Computed values

Q: What does r²SCAN give for a (0 0 1)-oriented surface of HfNbC₂ [P4/mmm, tetragonal]?
A: The γ_surf is 1.76 J/m^2.

Q: What does r²SCAN give for Ti₂CrMnIr₂Al₂ [P-4m2, tetragonal]?
A: The absolute local spin moment on Cr including SOC is 3.11 μB.

Q: What does r2SCAN+D3(BJ) give for MgCuZnCdSe₄ [I-4, tetragonal] (remark: doubtful: it includes the strain energy of another functional's geometry)?
A: The ΔE_f is -0.72 eV per atom.

Task: estimate the r2SCAN+rVV10 result for trigonal Ag₂BaS₂(10-11) deposited on orthorhombic RuSb₂(010).
Answer: ideal work of separation 0.485 J/m^2, minimum interfacial distance 2.44 Å and interface dipole potential step ΔV -0.842 eV

Task: estimate the r²SCAN result for HgZnPb₂Bi₄ [I-4, tetragonal] (on the lattice of HgZnSn2Bi4).
Answer: mean nearest-neighbour (NN) spacing 2.787 Å and ⟨d_NN⟩ (Pb site, 4-fold coordination) 2.984 Å

Q: What does PBEsol + spin-orbit coupling give for D022 TaPd3 [I4/mmm]?
A: The intrinsic resistivity at 300 K is 10.0 uOhm cm.

Task: estimate the HSE06 result for NaCl-type yttrium bismuthide.
Answer: V/N 31.3 Å3/atom

Task: estimate the GGA-PBEsol result for Nb₆NiGa [Pm-3, cubic].
Answer: DOS within ~0.2 eV of E_F 1.416 states/eV per atom, Hill-averaged shear modulus G_H 76.14 GPa, aggregate Young's modulus Y (VRH) 201.0 GPa, single-crystal elastic constant C11 327.7 GPa, single-crystal elastic constant C12 115.4 GPa and single-crystal elastic constant C44 60.81 GPa

Q: What does HSE06 give for substitutional N on the O site in NZP-type SrZr₄(PO₄)₆ (site 18f at 0.0 0.18 0.09)?
A: The (0/+) defect level above the top of the valence band is 1.44 eV, the (0/+) defect level below the bottom of the conduction band is 4.97 eV, the (-/0) defect level above the top of the valence band is 2.67 eV and the (-/0) defect level below the bottom of the conduction band is 3.74 eV.

Q: What does r²SCAN give for L12 VPd₃ (+0.75% uniaxial strain along [111]) (remark: not the ground state)?
A: The lowest ω_opt(Γ) (< 0 if imaginary) is 129.5 1/cm.

Q: What does r2SCAN+U give for AgCuFeF₆ [C2/c, monoclinic] (at 300 K)?
A: The phonon thermal conductivity is 1.2 W m-1 K-1, the lattice thermal conductivity κ_pure of isotopically pure material is 1.2 W m-1 K-1, the phonon thermal conductivity for a grain size of 100 nm is 1.1 W m-1 K-1, the phonon thermal diffusivity is 0.45 mm²/s, the isochoric heat capacity per unit volume is 2.60 MJ/(m³ K) and the heat-capacity-weighted anharmonic linewidth (% of frequency) is 5.9.

Task: estimate the r2SCAN + spin-orbit coupling result for holes in Cd₈Te₇Se [F-43m, cubic] (remark: The undoped crystal's own electrons and holes change the coefficient by 10 μV/K or more up to 10¹⁸ per cm³ at 900 K, and the second set's often at heavier doping and lower temperature too. Those values hang on the gap, and on giving electrons and holes the same relaxation time. r2SCAN usually makes a gap too narrow. HSE06 gives these bands a gap of 1.12 eV).
Answer: Seebeck coefficient at room temperature and a carrier concentration of 1e+18 cm⁻³ 473 uV/K, Seebeck coefficient at room temperature and a carrier concentration of 1e+19 cm⁻³ 278 uV/K, Seebeck coefficient at room temperature and a carrier concentration of 1e+20 cm⁻³ 112 uV/K and Seebeck coefficient at room temperature and a carrier concentration of 1e+21 cm⁻³ 30 uV/K

Task: estimate the r2SCAN+SOC result for a (1 0 0)-oriented surface of Zr₄RhGe [I422, tetragonal] (13.1 Å film).
Answer: DOS within ~0.2 eV of E_F 0.985 states/eV per atom

Q: What does PBEsol, Reuss's bound, as under hydrostatic pressure give for 1T-titanium diselenide?
A: The B_0 is 30 GPa.

Q: What does r²SCAN give for a (1 1 -2)-oriented surface of Pr(SO₄)Cl [P2₁/c, monoclinic] (terminated by O over O) (remark: 4f levels left out)?
A: The E_SS − E_V (filled surface states) is 0.30 eV and the direction-averaged surface stress (tensile positive) is 1.2 N/m.

Q: What does r2SCAN+rVV10 with HSE06 band edges give for an Y monovacancy in CsYCdSe₃ [Cmcm, orthorhombic] (in the growth that favours it most) (remark: further charges may be stable)?
A: The formation energy E_f of the defect with charge +1 for a Fermi level at the top of the valence band is 1.50 eV, the formation energy E_f of the defect with charge 0 for a Fermi level at the top of the valence band is 2.40 eV, the formation energy E_f of the defect with charge -1 for a Fermi level at the top of the valence band is 3.04 eV, the formation energy E_f of the defect with charge -2 for a Fermi level at the top of the valence band is 4.11 eV and the formation energy E_f of the defect with charge -3 for a Fermi level at the top of the valence band is 5.67 eV.